Formula; Symmetry; Method; Current spin polarization P (majority minus minority) [%]; Root mean square Fermi velocity [10⁵ m/s]; Minimum directional plasma frequency [eV]; ρλ [10⁻¹⁶ Ω m²]; Product of bulk resistivity and mean free path along the most favourable axis [10⁻¹⁶ Ω m²]; Resistivity–mean free path product along the least favorable axis [10⁻¹⁶ Ω m²]
orthorhombic Ca2ZnGa2; #63; r²SCAN+rVV10; 0.0; 6.84; 1.23; 19.2; 9.4; 136.4